First-principles data

Compound & Symmetry & Method & Result \\
\hline
C4H14Br2N2NiO6 & P21/c & DFT-HSE06 & sizes of the largest moments within atomic spheres (Ni) 1.75 μB \\
CeMnO4 & I-4m2 & DFT-HSE06 & sizes of the largest moments within atomic spheres (Mn) 2.76 μB; sizes of the largest moments within atomic spheres (O) 0.10 μB \\
sodium lithium platinum oxide Na2LiPt2O6 & C2/m & DFT-HSE06 & sizes of the largest moments within atomic spheres (O) 0.17 μB; sizes of the largest moments within atomic spheres (Pt) 0.17 μB \\
sodium hexachloromolybdate(III) (Na3MoCl6) & P-31c & DFT-HSE06 & sizes of the largest moments within atomic spheres (Mo) 2.13 μB \\